Task: estimate the HSE06 result for tetragonal aluminum niobate (AlNbO₄) (I4₁md, tetragonal) (+0.75% [001]/[100] shear strain) (remark: without LO-TO splitting).
Answer: highest zone-center phonon frequency 881 cm-1

Task: estimate the r2SCAN result for MnNi7 (Fm-3m).
Answer: magnetisation 1.15 T and spin polarisation at Fermi level -67 %